formula, symmetry, theory, remark, result, experiment
YCoSi3, I4mm, r2SCAN, -, E_hull 7 meV per atom; energy of cohesion 5.19 eV/atom; total DOS at the Fermi energy 0.28 per eV per atom; band-structure Sommerfeld coefficient γ_band 3.30 mJ/(mol K²); ρ_calc 4.98 g/cm3, -
"Fe–Co–B glass (40 at.% Fe, 30 at.% Co and 30 at.% B)", -, r2SCAN, a learned potential made the glass, vibrational entropy S_vib at 300 K 2.72 k_B per atom; zero-point energy 55.0 meV per atom, -
La4Pt3, "R-3c, #167", r2SCAN, -, E_hull 0.0 meV per atom; energy of cohesion 5.81 eV/atom; total DOS at the Fermi energy 0.82 per eV per atom; band-structure Sommerfeld coefficient γ_band 13.58 mJ/(mol K²); ρ_calc 9.70 g/cm3; E_form (SOC) -1.094 eV/atom, -
MgIr2Al, "Fm-3m, #225", r2SCAN, -, E_hull 6 meV per atom; energy of cohesion 5.65 eV/atom; total DOS at the Fermi energy 0.23 per eV per atom; band-structure Sommerfeld coefficient γ_band 2.20 mJ/(mol K²); ρ_calc 13.02 g/cm3; E_form (SOC) -0.735 eV/atom, -
Ti3AuC2 MAX phase, -, r2SCAN, -, E_hull 2 meV per atom; energy of cohesion 6.30 eV/atom; total DOS at the Fermi energy 0.56 per eV per atom; band-structure Sommerfeld coefficient γ_band 7.98 mJ/(mol K²); ρ_calc 7.98 g/cm3; E_form (SOC) -0.861 eV/atom, -
La3Y5Se8, "R-3m, #166", r2SCAN+rVV10, -, E_hull 9 meV per atom; energy of cohesion 5.63 eV/atom; total DOS at the Fermi energy 0.50 per eV per atom; band-structure Sommerfeld coefficient γ_band 19.0 mJ/(mol K²); ρ_calc 6.14 g/cm3, -
VSe (vanadium monoselenide), "P-6m2, #187", PET-OMAD-S (machine-learned potential), -, lowest q = 0 optical phonon frequency ν_opt (minus sign if imaginary) 299.0 cm⁻¹; mean linear thermal expansivity at 300 K 10.60 10⁻⁶/K; basal-plane linear expansion coefficient α⊥ at 300 K 11.29 10⁻⁶/K; αc at 300 K 9.222 10⁻⁶/K; average Grüneisen parameter at 300 K 1.818; heat capacity Cp at 300 K 46.08 J/(mol K), -
Sc6HfZr2, "C2/m, #12", r2SCAN, -, E_hull 39 meV per atom; energy of cohesion 4.63 eV/atom; total DOS at the Fermi energy 1.16 per eV per atom; band-structure Sommerfeld coefficient γ_band 24.57 mJ/(mol K²); ρ_calc 4.82 g/cm3; E_form (SOC) 0.027 eV/atom, -
Sr2CuAuO4, "P4/mmm, #123", PBEsol+DMFT, -, coefficient of the T-linear term in the electronic heat capacity 12.144 mJ/(mol K²), -
Pd2RhS4, "Imma, #74", r2SCAN, -, E_hull 69 meV per atom; energy of cohesion 4.08 eV/atom; total DOS at the Fermi energy 0.57 per eV per atom; band-structure Sommerfeld coefficient γ_band 9.38 mJ/(mol K²); ρ_calc 5.95 g/cm3, -
SrVSeO6, "P-31c, #163", r2SCAN, -, vibrational entropy at 50 K 11.7 J/(mol K); vibrational entropy at 100 K 42.3 J/(mol K); vibrational entropy at 200 K 107.1 J/(mol K); vibrational entropy at 298 K 165.6 J/(mol K); vibrational entropy at 600 K 297.9 J/(mol K); vibrational entropy at 1000 K 405.9 J/(mol K), -
Yb2FeC4, "Ibam, #72", r2SCAN, -, E_hull 26 meV per atom; energy of cohesion 5.82 eV/atom; total DOS at the Fermi energy 0.74 per eV per atom; band-structure Sommerfeld coefficient γ_band 12.25 mJ/(mol K²); ρ_calc 8.29 g/cm3; E_form (SOC) -0.247 eV/atom, -
B11 TiAg, P4/nmm, r2SCAN, -, E_hull 24 meV per atom; energy of cohesion 3.81 eV/atom; total DOS at the Fermi energy 0.56 per eV per atom; band-structure Sommerfeld coefficient γ_band 2.64 mJ/(mol K²); ρ_calc 7.66 g/cm3, -
CuAl2-type iron digermanide (FeGe2), -, PBEsol+DMFT, -, coefficient of the T-linear term in the electronic heat capacity 32.37 mJ/(mol K²), -
Th3P4-type La3Te4, -, r2SCAN+rVV10, -, Cp at 300 K 179.9 J/(mol K); specific heat capacity at 300 K 0.194 J g⁻¹ K⁻¹; electronic specific heat Cel 3.5 J/(mol K), -
YTiGe, "P4/nmm, #129", PBEsol+DMFT, -, coefficient of the T-linear term in the electronic heat capacity 8.418 mJ/(mol K²), -
MnNbS4, "C2/m, #12", r2SCAN+rVV10, -, E_hull 74 meV per atom; energy of cohesion 4.71 eV/atom; total DOS at the Fermi energy 0.32 per eV per atom; band-structure Sommerfeld coefficient γ_band 4.56 mJ/(mol K²); ρ_calc 3.94 g/cm3, -
TcAuAl2, "P4/mmm, #123", r2SCAN, -, E_hull 0.0 meV per atom; energy of cohesion 4.71 eV/atom; total DOS at the Fermi energy 0.21 per eV per atom; band-structure Sommerfeld coefficient γ_band 1.96 mJ/(mol K²); ρ_calc 9.99 g/cm3; E_form (SOC) -0.514 eV/atom, -
Ta0.56Ga0.3Hf0.14O2.13 glass, -, r2SCAN+rVV10, a learned potential made the glass, vibrational entropy S_vib at 300 K 2.43 k_B per atom; zero-point energy 71.4 meV per atom, -
2H-niobium diselenide (NbSe2), -, PBEsol+DMFT, -, coefficient of the T-linear term in the electronic heat capacity 8.442 mJ/(mol K²), Sommerfeld coefficient 18.51 mJ/(mol K²) (2H)
Be8Sn7SiAs16, "I-4, #82", first-order quasi-harmonic phonons in HSE06 (with r2SCAN's k-mesh correction), -, "coefficient of linear thermal expansion αL at 300 K, averaged over directions (HSE06 hybrid functional) 5.7 10⁻⁶/K; mean αL (HSE06, 300–1000 K) 6.9 10⁻⁶/K; mode-averaged Gruneisen parameter ⟨γ⟩ from HSE06 at T = 300 K 0.73; rate of pressure rise with temperature at constant volume (HSE06, 300 K) 1.19 MPa/K; Reuss bulk modulus BR at 300 K (HSE06) 68.5 GPa; heat capacity at constant pressure at 300 K by HSE06 691 J/(mol K)", -
YPd7Zn5, "Imm2, #44", r2SCAN, -, E_hull 86 meV per atom; energy of cohesion 3.68 eV/atom; total DOS at the Fermi energy 0.30 per eV per atom; band-structure Sommerfeld coefficient γ_band 9.2 mJ/(mol K²); ρ_calc 9.68 g/cm3, -
MgNi6Si6, P6/mmm, r2SCAN, -, E_hull 65 meV per atom; energy of cohesion 4.83 eV/atom; total DOS at the Fermi energy 0.36 per eV per atom; band-structure Sommerfeld coefficient γ_band 10.9 mJ/(mol K²); ρ_calc 5.84 g/cm3, -
YCoRh2Ga4, "R-3m, #166", r2SCAN, -, E_hull 83 meV per atom; energy of cohesion 4.50 eV/atom; total DOS at the Fermi energy 0.40 per eV per atom; band-structure Sommerfeld coefficient γ_band 7.44 mJ/(mol K²); ρ_calc 8.27 g/cm3, -